Calculated properties

Compound, Space group, System, Method, Remark, Result
A-type Y2O3, P-3m1, electrons, HSE06 with spin–orbit coupling, -, Seebeck coefficient at 600 K (doping 1e+18 per cm³) -625 μV/K; Seebeck coefficient at 600 K (doping 1e+19 per cm³) -428 μV/K; Seebeck coefficient at 600 K (doping 1e+20 per cm³) -239 μV/K; Seebeck coefficient at 600 K (doping 1e+21 per cm³) -119 μV/K
antiperovskite Na3OCl, -, positive charge carriers (holes), r2SCAN with spin–orbit coupling, "The holes are so heavy that they may hop rather than move in bands, which the calculation assumes", Seebeck coefficient at 600 K (doping 1e+18 per cm³) 910 μV/K; Seebeck coefficient at 600 K (doping 1e+19 per cm³) 712 μV/K; Seebeck coefficient at 600 K (doping 1e+20 per cm³) 514 μV/K; Seebeck coefficient at 600 K (doping 1e+21 per cm³) 317 μV/K
CaBiSbO6, P-31c, electrons, HSE06 with spin–orbit coupling, -, Seebeck coefficient at 600 K (doping 1e+18 per cm³) -487 μV/K; Seebeck coefficient at 600 K (doping 1e+19 per cm³) -292 μV/K; Seebeck coefficient at 600 K (doping 1e+20 per cm³) -123 μV/K
half-Heusler TbNiSb, F-43m, positive charge carriers (holes), HSE06, -, Seebeck coefficient at 600 K (doping 1e+18 per cm³) 277 μV/K; Seebeck coefficient at 600 K (doping 1e+19 per cm³) 333 μV/K; Seebeck coefficient at 600 K (doping 1e+20 per cm³) 158 μV/K; Seebeck coefficient at 600 K (doping 1e+21 per cm³) 48 μV/K
MgP4, P21/c, holes, r2SCAN with spin–orbit coupling, "The undoped crystal's own electrons and holes change the coefficient by 10 μV/K or more up to 10¹⁹ per cm³ at 900 K, and the second set's often at heavier doping and lower temperature too. Those values hang on the gap, and on giving electrons and holes the same relaxation time. r2SCAN usually makes a gap too narrow. HSE06 gives these bands a gap of 1.20 eV", Seebeck coefficient at 600 K (doping 1e+18 per cm³) 618 μV/K; Seebeck coefficient at 600 K (doping 1e+19 per cm³) 425 μV/K; Seebeck coefficient at 600 K (doping 1e+20 per cm³) 251 μV/K; Seebeck coefficient at 600 K (doping 1e+21 per cm³) 99 μV/K
CdGa4As4S, R3m, positive charge carriers (holes), r2SCAN with spin–orbit coupling, "The undoped crystal's own electrons and holes change the coefficient by 10 μV/K or more up to 10¹⁸ per cm³ at 900 K, and the second set's often at heavier doping and lower temperature too. Those values hang on the gap, and on giving electrons and holes the same relaxation time. r2SCAN usually makes a gap too narrow. HSE06 gives these bands a gap of 1.17 eV", Seebeck coefficient at 600 K (doping 1e+18 per cm³) 484 μV/K; Seebeck coefficient at 600 K (doping 1e+19 per cm³) 293 μV/K; Seebeck coefficient at 600 K (doping 1e+20 per cm³) 146 μV/K
Be2GeSiAs4, I-4, positive charge carriers (holes), HSE06 with spin–orbit coupling, -, Seebeck coefficient at 600 K (doping 1e+18 per cm³) 550 μV/K; Seebeck coefficient at 600 K (doping 1e+19 per cm³) 355 μV/K; Seebeck coefficient at 600 K (doping 1e+20 per cm³) 180 μV/K; Seebeck coefficient at 600 K (doping 1e+21 per cm³) 68 μV/K
RbIn3Cr2O8(OH)6, R-3m, electrons, HSE06 with spin–orbit coupling, "The electrons are so heavy that they may hop rather than move in bands, which the calculation assumes", Seebeck coefficient at 600 K (doping 1e+18 per cm³) -814 μV/K; Seebeck coefficient at 600 K (doping 1e+19 per cm³) -616 μV/K; Seebeck coefficient at 600 K (doping 1e+20 per cm³) -418 μV/K; Seebeck coefficient at 600 K (doping 1e+21 per cm³) -218 μV/K
BaGa2O4, P6_322, positive charge carriers (holes), r2SCAN with spin–orbit coupling, "The holes are so heavy that they may hop rather than move in bands, which the calculation assumes", Seebeck coefficient at 600 K (doping 1e+18 per cm³) 887 μV/K; Seebeck coefficient at 600 K (doping 1e+19 per cm³) 689 μV/K; Seebeck coefficient at 600 K (doping 1e+20 per cm³) 491 μV/K; Seebeck coefficient at 600 K (doping 1e+21 per cm³) 293 μV/K
AgIn3Sb2Te2, P-4m2, positive charge carriers (holes), r2SCAN with spin–orbit coupling, "The undoped crystal's own electrons and holes change the coefficient by 10 μV/K or more up to 10¹⁹ per cm³ at 300 K, up to 10¹⁹ at 600 K and up to 10²⁰ at 900 K, and the second set's often at heavier doping and lower temperature too. Those values, of which some even have their sign reversed, hang on the gap, and on giving electrons and holes the same relaxation time. r2SCAN usually makes a gap too narrow. HSE06 gives these bands a gap of 0.27 eV", Seebeck coefficient at 600 K (doping 1e+18 per cm³) -52 μV/K; Seebeck coefficient at 600 K (doping 1e+19 per cm³) 129 μV/K; Seebeck coefficient at 600 K (doping 1e+20 per cm³) 153 μV/K; Seebeck coefficient at 600 K (doping 1e+21 per cm³) 54 μV/K
Ca2SeS, P4/nmm, electrons, r2SCAN with spin–orbit coupling, -, Seebeck coefficient at 600 K (doping 1e+18 per cm³) -589 μV/K; Seebeck coefficient at 600 K (doping 1e+19 per cm³) -392 μV/K; Seebeck coefficient at 600 K (doping 1e+20 per cm³) -202 μV/K; Seebeck coefficient at 600 K (doping 1e+21 per cm³) -65 μV/K
TlLuS2, R-3m, holes, r2SCAN with spin–orbit coupling, -, Seebeck coefficient at 600 K (doping 1e+18 per cm³) 476 μV/K; Seebeck coefficient at 600 K (doping 1e+19 per cm³) 282 μV/K; Seebeck coefficient at 600 K (doping 1e+20 per cm³) 115 μV/K
VO(AsO4), Pnma, positive charge carriers (holes), HSE06 with spin–orbit coupling, -, Seebeck coefficient at 600 K (doping 1e+18 per cm³) 781 μV/K; Seebeck coefficient at 600 K (doping 1e+19 per cm³) 582 μV/K; Seebeck coefficient at 600 K (doping 1e+20 per cm³) 384 μV/K; Seebeck coefficient at 600 K (doping 1e+21 per cm³) 188 μV/K
Ga7Te10, R32, positive charge carriers (holes), r2SCAN with spin–orbit coupling, "The undoped crystal's own electrons and holes change the coefficient by 10 μV/K or more up to 10¹⁹ per cm³ at 900 K, and the second set's often at heavier doping and lower temperature too. Those values hang on the gap, and on giving electrons and holes the same relaxation time. r2SCAN usually makes a gap too narrow. In the DFT code and without spin-orbit coupling, HSE06 gives these bands a gap of 1.58 eV", Seebeck coefficient at 600 K (doping 1e+18 per cm³) 645 μV/K; Seebeck coefficient at 600 K (doping 1e+19 per cm³) 448 μV/K; Seebeck coefficient at 600 K (doping 1e+20 per cm³) 249 μV/K; Seebeck coefficient at 600 K (doping 1e+21 per cm³) 51 μV/K
CsLi2(NH2)3, Cmcm, positive charge carriers (holes), r2SCAN with spin–orbit coupling, -, Seebeck coefficient at 600 K (doping 1e+18 per cm³) 685 μV/K; Seebeck coefficient at 600 K (doping 1e+19 per cm³) 487 μV/K; Seebeck coefficient at 600 K (doping 1e+20 per cm³) 291 μV/K; Seebeck coefficient at 600 K (doping 1e+21 per cm³) 115 μV/K
CuInZrSe3, Cmcm, conduction electrons, r2SCAN with spin–orbit coupling, "The undoped crystal's own electrons and holes change the coefficient by 10 μV/K or more up to 10¹⁹ per cm³ at 600 K and up to 10²⁰ at 900 K, and the second set's often at heavier doping and lower temperature too. Those values hang on the gap, and on giving electrons and holes the same relaxation time. r2SCAN usually makes a gap too narrow. HSE06 gives these bands a gap of 0.78 eV", Seebeck coefficient at 600 K (doping 1e+18 per cm³) -185 μV/K; Seebeck coefficient at 600 K (doping 1e+19 per cm³) -435 μV/K; Seebeck coefficient at 600 K (doping 1e+20 per cm³) -265 μV/K; Seebeck coefficient at 600 K (doping 1e+21 per cm³) -81 μV/K